| crystal | symmetry | functional | result |
|---|---|---|---|
| Na₃VO₄ (sodium orthovanadate) | P4̄3n, #218 | r²SCAN | unit cell volume 220.5 Å³; number of atoms in the cell 16 |
| K4(CO3)2·3H2O | C2/c | r²SCAN | cell volume (84 atoms) 988.7 Å³; volume per atom 11.77 Å³ |
| GeHf₃O₈ | Cmmm, #65 | MACE-MPA-0 (machine-learned potential) | unit cell volume 287.0 Å³; number of atoms in the cell 24; volume per atom 11.96 Å³ |
| LiBa2RuO6 | Fm-3m | r²SCAN | volume of the conventional unit cell 522.5 Å³; number of atoms in the cell 40 |
| Hf₂Mn₃Co | R3̄m, #166 | r²SCAN | cell volume (hexagonal axes) 276.3 Å³; number of formula units Z 3 |
| C₃Si | R3m, #160 | optB88-vdW | cell volume V (hexagonal axes) 98.79 Å³; number of formula units Z 3 |
| HgTe | F-43m | WC | volume of the conventional unit cell 278.7 Å³; number of formula units Z 4; volume per atom 34.83 Å³ |
| perovskite KMgF3 | Pm-3m | MS2 | conventional cell volume (5 atoms) 63.80 Å³ |
| RbNb₄O₅F | P4/mmm, #123 | SevenNet-l3i5 (machine-learned potential) | volume of the unit cell 153.1 Å³; number of formula units Z 1 |
| w-boron nitride | P6₃mc, #186 | RPBE | unit cell volume (Z = 2) 24.20 Å³; volume per atom 6.050 Å³ |
| Cu₂SiS₃ | Cmc2₁, #36 | r²SCAN | cell volume V 418.1 Å³; number of atoms in the cell 24 |
| CuSi | Immm | LDA | unit-cell volume (8 atoms) 107.5 Å³ |
| Y₈Pt₈O₂₇ | P4̄m2, #115 | r²SCAN | volume of the unit cell 528.9 Å³; number of formula units Z 1 |
| YSe | R3m | r²SCAN | volume of the conventional unit cell (hexagonal axes, Z = 6) 290.6 Å³ |
| GaAlO₃ | Pm3̄m, #221 | PBEsol | unit cell volume (5 atoms) 47.88 Å³ |
| NiCo₂MnTe₆ | R3, #146 | r²SCAN | volume of the unit cell (hexagonal axes) 670.2 Å³; number of atoms in the cell 30 |
| rutile tin dioxide | P4₂/mnm, #136 | rigid-ion Morse (force field) | unit cell volume (6 atoms) 71.80 Å³ |
| NaCl-type yttrium antimonide | - | MACE-MPA-0 (machine-learned potential) | volume of the unit cell (Z = 4) 240.6 Å³ |
| FePt₆Ag | P4/mmm, #123 | PBEsol | unit-cell volume (8 atoms) 118.3 Å³ |
| In₃Ga₃Se₂Te₄ | Cm, #8 | r²SCAN+D3(BJ) | unit cell volume (24 atoms) 765.7 Å³ |
| Ga5N4Sb | R3m | rev-vdW-DF2 | unit cell volume (hexagonal axes) 439.7 Å³; number of formula units Z 3; volume per atom 14.66 Å³ |
| K2RbOBr | P4/mmm | LDA | unit cell volume (5 atoms) 136.4 Å³ |
| HfMo₂Se₅Te | Cm, #8 | rVV10 | unit-cell volume (18 atoms) 430.7 Å³ |
| Ti₂PdAg | Fm3̄m, #225 | AM05 | unit-cell volume (Z = 4) 256.8 Å³; volume per atom 16.05 Å³ |
| RuIn2 | Fddd | r²SCAN | cell volume V 440.6 Å³; number of formula units Z 8; volume per atom 18.36 Å³ |
| CuSe (copper(II) selenide) | F4̄3m, #216 | r²SCAN | unit cell volume 161.0 Å³; number of atoms in the cell 8; volume per atom 20.13 Å³ |
| MgLa4P4O | P-43m | MACE-MPA-0 (machine-learned potential) | unit cell volume 247.8 Å³; number of formula units Z 1 |
| Po₃Se₄S₂ | P1, #1 | PET-MAD-S 1.6+D3(BJ) (machine-learned potential) | volume of the conventional unit cell 257.5 Å³; number of atoms in the cell 9; volume per atom 28.61 Å³ |
| LaNiPdSn₂ | P4/nmm, #129 | r²SCAN | volume of the unit cell 216.4 Å³; number of atoms in the cell 10 |
| Ba2SrCaS4 | Cmmm | PET-OMat-S (machine-learned potential) | volume of the conventional unit cell (16 atoms) 479.8 Å³ |
| Li₄PtPdF₁₂ | R3̄m, #166 | PBE | cell volume V (hexagonal axes, 54 atoms) 772.1 Å³ |
| Sc₄Pt₂Ag | R3̄m, #166 | SevenNet-l3i5 (machine-learned potential) | unit-cell volume (hexagonal axes, Z = 3) 430.8 Å³ |